Simulation summary

Formula & Space group & Functional & D(E_F) [per eV per atom] \\
\hline
BaCaPt2Sn2 & P-3m1 & r2SCAN & 0.70 \\
Ge4NbNi15 & P4/mmm, no. 123 & r2SCAN & 0.21 \\
CLa & C2/m, no. 12 & r2SCAN & 0.43 \\
Rh3Sn2Y & P6/mmm, no. 191 & r2SCAN & 0.38 \\